With r2SCAN + SOC, we obtain for negative charge carriers (e⁻) in Zn2GeS4 (I-42m, #121) a maximum PF/τ at 300 K of 11 ×10¹⁰ W/(m K² s), a maximum PF/τ at 600 K of 29 ×10¹⁰ W/(m K² s) and a maximum PF/τ at 900 K of 41 ×10¹⁰ W/(m K² s).
With r2SCAN + SOC, we obtain for SrWMnP2 (I-4m2, #119) an anisotropy constant K of 2.82 MJ/m³, a magnetic anisotropy ΔE of 1.7 meV per magnetic atom, an anisotropy field of 19 T, a hardness parameter κ of 5.06, a theoretical maximum energy product of 28 kJ/m³ and a spin-only saturation magnetization μ₀M_s of 0.37 T.
Calculations on P63/mmc AuSn(10-11) on Pa-3 MgSe2(100) with r2SCAN+rVV10 yield a shortest nearest-neighbour distance across the interface of 2.54 Å and an interfacial dipole of 0.27 eV.
With r2SCAN+rVV10, we obtain for BiPd2Te2 (P63/mmc, #194) a layer strain upon isolation from the bulk of 0.0 %, a d_interlayer (bulk) of 7.83 Å and a distance of closest approach between atoms of different layers of 3.47 Å.
Calculations on Sr3Au4P2 (C2/m, #12) with DFT (r2SCAN) yield a bare Drude plasma energy of 3.73 eV, a smallest principal Drude plasma energy ħω_p of 0.66 eV, a lowest-energy plasmon of 12.46 eV, a solar-weighted absorptance of an optically thick sample of 57 %, a daylight transmission at 10 nm thickness of 27 % and a hyperbolic bandwidth of 0.89 eV.
With DFT (r2SCAN), we obtain for MgCo2B6 (Immm, #71) an imaginary dielectric function ε2 (interband only) at 0.5 eV of 17, an imaginary dielectric function ε2 (interband only) at 0.75 eV of 16, an imaginary dielectric function ε2 (interband only) at 1 eV of 31, an imaginary dielectric function ε2 (interband only) at 1.25 eV of 31, an imaginary dielectric function ε2 (interband only) at 1.5 eV of 23 and an imaginary dielectric function ε2 (interband only) at 2 eV of 20.
Calculations on Tl2Ba4Cu2HgO10 (I4/mmm, #139) with DFT (r2SCAN) yield a shortest Cu–O bond length of 1.94 Å, a shortest Hg–O bond length of 1.98 Å, a shortest Tl–O bond length of 1.99 Å and a shortest Ba–O bond length of 2.71 Å.
With DFT (r2SCAN), we obtain for Zr2Co2Zn (P4/mbm, #127) a total magnetic moment per atom of 0.00 μB per atom.
Calculations on LiSn2Br6 (Pnnm, #58) with r2SCAN+rVV10 yield a daylight transmission at 10 nm thickness of 86 %, a hyperbolic bandwidth of 0.30 eV and a mean imaginary dielectric constant ε₂ due to interband transitions at wavelengths of 800 to 2500 nm of 1.3.
With hybrid DFT (HSE06), we obtain for the fluorine-magnesium pair (F_O–Mg_Sc) in cubic scandium oxide (Ia-3, #206) (remark: a level of F_O–Mg_Sc(-2) may be missing) a metastable (-/2-) level relative to the valence band maximum of 5.61 eV and a metastable (-/2-) level's depth below the conduction band minimum of 0.08 eV.
Calculations on Cu3AlAs2 (Pmm2, #25) with r2SCAN+rVV10 yield an average volume per atom of 16.3 Å³/atom.
With hybrid DFT (HSE06), we obtain for Sr2MgCu (Cmmm, #65) a mean density of states in a window of roughly ±0.4 eV centred on EF of 0.728 states/eV per atom and a highest Γ-point phonon frequency of the simulation cell of 162.8 cm^-1.